DFT results

According to DFT-r2SCAN, orthorhombic TiHfN [Pmn21, #31] has a theoretical band gap of 0.00 eV.

According to r2SCAN+rVV10, cadmium diarsenide (110) on top of tin telluride (100), lattice match 2 has a work of separation of 0.776 J/m², a shortest distance across of 2.81 Å and an interface dipole of -0.466 eV.

At the r2SCAN+rVV10 level, orthorhombic MnSr3As3 [Pnma, #62] (calculated at 600 K) shows a median free path (heat carriers) of 6.3 nm, a median speed (heat carriers) of 1.9 km/s and a median lifetime (heat carriers) of 3.5 ps.

According to DFT-r2SCAN, tetragonal Al4Au4Pd5 [I4/m, #87] has an elastic constant (C11) of 190 GPa, an elastic constant (C12) of 147 GPa, an elastic constant (C13) of 134 GPa, an elastic constant (C33) of 222 GPa, an elastic constant (C44) of 39.1 GPa and an elastic constant (C66) of 37.5 GPa.